RuAsSe [#4] by PET-OMAD-S (machine-learned potential) -> bulk modulus B 139 GPa
CuVS3 [Pmn21] by r²SCAN -> bulk modulus B 17 GPa
ordered Mg0.5Cd0.5O [#122] by LDA -> bulk modulus B 123 GPa
Sb3AsTe3 [#166] by r2SCAN+rVV10 -> bulk modulus B 36 GPa
Cs2K2AgAuSb2 [P-1] by GGA-PBEsol -> bulk modulus B 18 GPa
Pd2Pt3In [#70] by r²SCAN -> bulk modulus B 209 GPa
calcium disulfate (CaS2O7) [#2] by r²SCAN -> bulk modulus B 22 GPa
ScGa [#65] by r²SCAN -> bulk modulus B 85 GPa
Y2NiCu3Ge4 [#115] by r²SCAN -> bulk modulus B 113 GPa
Bi10Te3 [#166] by r2SCAN+D4 -> bulk modulus B 31 GPa
BaSr2Pt9 [#166] by r²SCAN -> bulk modulus B 146 GPa
Sr3Ag2Zn2P4 [#164] by r²SCAN -> bulk modulus B 64 GPa